First-principles data

r²SCAN gives Cs3EuF6 (space group R-3m) a local magnetic moment on Eu of 5.88 μ_B.

r²SCAN gives CeRu2P2 (space group I4/mmm) a local magnetic moment on Ce of 0.71 μ_B and a local magnetic moment on Ru of -0.05 μ_B.

r²SCAN predicts that Ti6MnP2 (space group P-62m) has a local magnetic moment on Mn of 1.88 μ_B.

r²SCAN gives NiMn2O6 (space group P-31m) a local magnetic moment on Ni of -1.76 μ_B, a local magnetic moment on Mn of 2.28 μ_B and a local magnetic moment on O of -0.23 μ_B.

r2SCAN+rVV10 gives Rb2LiNpCl6 (space group Fm-3m) a local magnetic moment on Np of 3.64 μ_B.

r²SCAN gives UCo2 (space group Fd-3m) a local magnetic moment on U of 1.37 μ_B and a local magnetic moment on Co of -0.44 μ_B.

r2SCAN+rVV10 gives Rb2EuBr4 (space group Pbam) a local magnetic moment on Eu of 6.89 μ_B.

r2SCAN+U predicts that V4OF11 (space group P-1) has a local magnetic moment on O of -0.17 μ_B.

r2SCAN+U gives Cs2CrCl5·4H2O (space group C2/c) a local magnetic moment on Cr of 2.47 μ_B.

r²SCAN gives Fe3B (space group P42/n) a local magnetic moment on B of -0.22 μ_B.

r2SCAN+U predicts that K3MoO4 (space group Pmn21) has a local magnetic moment on Mo of 0.41 μ_B.

r2SCAN+rVV10 predicts that NaUCl6 (space group C2/m) has a local magnetic moment on U of 1.09 μ_B.

r²SCAN predicts that ZrTiZnAl (space group P4mm) has a local magnetic moment on Zr of 0.05 μ_B and a local magnetic moment on Ti of 0.75 μ_B.

r2SCAN+rVV10 gives Y4Bi2Sb (space group I-42d) a local magnetic moment on Y of 0.34 μ_B, a local magnetic moment on Bi of -0.04 μ_B and a local magnetic moment on Sb of -0.04 μ_B.

r²SCAN predicts that K3PbCu2F9 (space group P-3m1) has a local magnetic moment on Cu of 0.75 μ_B.

r²SCAN gives Zr6Zn6N (space group Fd-3m) a local magnetic moment on Zr of 0.07 μ_B.

r2SCAN+U predicts that Sr3CoFe2O9 (space group C2/m) has a local magnetic moment on Co of 2.54 μ_B and a local magnetic moment on Fe of 3.37 μ_B.

r2SCAN+U predicts that double perovskite Sr2FeIrO6 (space group C2/m) has a local magnetic moment on Fe of 3.92 μ_B and a local magnetic moment on Ir of 0.94 μ_B.

r²SCAN predicts that Sc2Fe3Ru (space group R-3m) has a local magnetic moment on Sc of -0.60 μ_B, a local magnetic moment on Fe of 2.65 μ_B and a local magnetic moment on Ru of 0.69 μ_B.

r2SCAN+rVV10 gives C22H22CuN8O4 (space group P-1) a local magnetic moment on Cu of 0.65 μ_B.

r2SCAN+rVV10 predicts that Rb2PaBr4Cl2 (space group C2/m) has a local magnetic moment on Pa of 0.92 μ_B.

r²SCAN gives cubic double perovskite Ba2CaOsO6 a local magnetic moment on Os of 0.90 μ_B and a local magnetic moment on O of 0.07 μ_B.

r²SCAN predicts that EuAlTaO5 (space group C2/c) has a local magnetic moment on Eu of 6.65 μ_B and a local magnetic moment on Ta of 0.04 μ_B.

r2SCAN+U+rVV10 predicts that TlMgTiCl6 (space group Cc) has a local magnetic moment on Ti of 0.84 μ_B.